Computed values

We ran r2SCAN on Y2NiPt3Ga4 (space group P-4m2, #115) and found that its closest Ni–Ga contact distance is 2.45 angstrom, its closest Pt–Ga contact distance is 2.45 angstrom and its closest Y–Pt contact distance is 3.12 angstrom.
We ran r2SCAN on K3TmSb2O6 (space group P-3m1, #164) and found that its closest Sb–O contact distance is 1.93 angstrom, its closest Tm–O contact distance is 2.22 angstrom and its closest K–O contact distance is 2.84 angstrom.